Computed values

At the r²SCAN level, Lu6Co2Ga (space group Immm) shows an energy above hull (E_hull) of 14 meV/atom, an E_coh of 4.51 eV atom⁻¹, a DOS at the Fermi level of 0.73 per eV per atom, a γ_band of 15.48 mJ/(mol K²) and a ρ of 10.35 g cm⁻³.
At the PBEsol+DMFT level, LiCoN (space group Pmn2_1) ((010)-plane biaxial strain: +3%) shows a Sommerfeld parameter γ of 6.816 mJ/(mol K²).
At the r²SCAN level, Ag2C2O5 (space group P1) shows a heat capacity at 50 K and constant volume of 56.7 J/(mol K), a heat capacity at 100 K and constant volume of 93.6 J/(mol K), a heat capacity at 200 K and constant volume of 126.0 J/(mol K), a heat capacity at 298 K and constant volume of 147.6 J/(mol K), a heat capacity at 600 K and constant volume of 188.1 J/(mol K) and a heat capacity at 1000 K and constant volume of 207.9 J/(mol K).
According to r²SCAN, Y8Ge5Bi (space group I-4) has an energy above hull (E_hull) of 26 meV/atom, an E_coh of 4.89 eV atom⁻¹, a DOS at the Fermi level of 0.50 per eV per atom, a γ_band of 16.7 mJ/(mol K²), a ρ of 5.96 g cm⁻³ and a ΔEf with SOC of -0.983 eV atom⁻¹.
At the r²SCAN level, Sc3Ni11Ge4 (space group P6_3/mmc) shows an energy above hull (E_hull) of 55 meV/atom, an E_coh of 4.83 eV atom⁻¹, a DOS at the Fermi level of 0.78 per eV per atom, a γ_band of 33.1 mJ/(mol K²) and a ρ of 7.64 g cm⁻³.
At the PET-OMat, by thermodynamic integration level, Sc5Ga2Sb2 (space group Cmce) shows a Tm (universal MLIP) of 1601 K, a ΔH_fus (uMLIP) of 202.5 kJ/mol and a ΔV_fus/V from a universal MLIP of 4.0 %.
At the r2SCAN, harmonic, at constant volume level, 3R-copper gallium oxide (CuGaO2) (element: Cu) shows a constant-volume heat capacity at 298 K (r2SCAN, harmonic approximation) of 76.8 J/(mol K).
According to r²SCAN, Ag2Al (space group P-62m) has an energy above hull (E_hull) of 2 meV/atom, an E_coh of 3.17 eV atom⁻¹, a DOS at the Fermi level of 0.26 per eV per atom, a γ_band of 1.83 mJ/(mol K²) and a ρ of 8.17 g cm⁻³. Experimentally, Ag2Al (Mg type (hP2), P63/mmc) has a density of 8.12 g/cm³.
According to PBEsol+DMFT, WV2C2Si (space group P6_3/mmc) has a Sommerfeld parameter γ of 11.712 mJ/(mol K²).
At the r²SCAN level, Mg3PdIn3Ge2 (space group P-62m) shows an energy above hull (E_hull) of 101 meV/atom, an E_coh of 2.93 eV atom⁻¹, a DOS at the Fermi level of 0.17 per eV per atom, a γ_band of 3.69 mJ/(mol K²) and a ρ of 6.02 g cm⁻³.
At the r²SCAN level, La3Sc2Zn3 (space group Immm) shows an energy above hull (E_hull) of 67 meV/atom, an E_coh of 3.26 eV atom⁻¹, a DOS at the Fermi level of 0.96 per eV per atom, a γ_band of 18.08 mJ/(mol K²) and a ρ of 5.64 g cm⁻³.
According to r2SCAN+rVV10, amorphous As16P5Se79 (remark: a learned potential made the glass) has a vibrational entropy at 300 K of 5.15 k_B per atom and a zero-point vibrational energy of 26.5 meV/atom.